* V$_{3}$MnP$_{2}$ (No. 107): MS-B86bl unit-cell volume (Z = 2) 153.8 Å³, volume per atom 12.82 Å³
* NaBrF$_{2}$ (No. 194): PBEsol unit-cell volume 145.5 Å³, number of formula units Z 2
* V$_{3}$TiC$_{4}$ (No. 221): r2SCAN-L unit-cell volume 74.04 Å³, number of atoms in the cell 8
* Lu2CdS4 (Fd-3m): r2SCAN+rVV10 unit-cell volume 1337 Å³, number of atoms in the cell 56, volume per atom 23.87 Å³